1. InGa3Sb4 (space group P-43m): r2SCANh (remark: doubtful: it includes the strain energy of another functional's geometry) mixing enthalpy with respect to F-43m GaSb and F-43m InSb 14.99 meV/atom